Simulation summary

Compound  Symmetry  Theory  Remark  Result
orthorhombic MoTi3CN  No. 44  PBEsol  -  volume of the unit cell 150.3 Å³; number of formula units Z 2
orthorhombic Rb3LiPb4 intermetallic  No. 63  r2SCAN  -  volume of the unit cell 1268 Å³; number of formula units Z 4; volume per atom 39.61 Å³
rhombohedral CsB2NbO6  No. 166  r2SCAN  -  volume of the unit cell (hexagonal axes, Z = 3) 429.0 Å³; volume per atom 14.30 Å³
3R-Lu2CCl2  -  r2SCAN+rVV10  -  volume of the unit cell (hexagonal axes) 300.3 Å³; number of atoms in the cell 15; volume per atom 20.02 Å³
tetragonal Zr2CoAl8 intermetallic  No. 123  EAM (force field)  doubtful: it relaxed to a cell whose proportions differ from the given one's by over 8%  volume of the unit cell (Z = 1) 199.2 Å³
rhombohedral vanadium titanium hafnium nitride V2Ti3Hf2N7  No. 160  r2SCAN+rVV10  -  volume of the unit cell (hexagonal axes) 411.2 Å³; number of formula units Z 3
tetragonal ZrSiO4 (zirconium silicate)  No. 141  PBE  -  volume of the unit cell (Z = 4) 268.6 Å³; volume per atom 11.19 Å³
tetragonal manganese iridium nickel nitride Mn6IrNiN2  No. 123  LDA  -  volume of the unit cell (10 atoms) 97.77 Å³